Calculated properties

* Br2CaH4Se2 [C2/m]: HSE06 hybrid DFT mean distance from the Se site to its 2 nearest neighbours 1.465 Å